DFT-LDA predicts that AuInSe4 (C2/m, #12) (remark: doubtful: it includes the strain energy of another functional's geometry) has a formation energy of -0.18 eV atom⁻¹.
Experiment gives SrCrO4 (P21/c) a formation enthalpy of -1435 kJ/mol (monoclinic). DFT (r2SCAN) gives strontium chromate(VI) (P2_1/c, #14) a formation energy of -2.55 eV atom⁻¹.